r2SCAN gives Al<sub>2</sub>BaLiSi<sub>2</sub> in P-3m1, no. 164 a formation energy of -0.3 eV/atom.

r2SCAN+rVV10 predicts that PtLi<sub>2</sub>Se<sub>2</sub> in Cmc2<sub>1</sub>, no. 36 has a magnetic moment of 0.0 μB/atom.